First-principles data

DFT-r2SCAN gives Y₃RhGa₃Si₂ (No. 189) a real part of the relative permittivity at 633 nm of 9.5 and an ε″(633 nm) of 22.

DFT-r2SCAN predicts that NbPtAl (P63/mmc) has an atomic volume of 15.8 Å³/atom.